Within r2SCAN, Ru₂Ni₆SiGe₃ in #6 is found to have a cell volume of 145.2 Å³ and a number of formula units Z of 1.

Within r2SCAN, Yb₂Ti₂O₇ in #227 is found to have a unit cell volume of 1005 Å³ and a number of formula units Z of 8.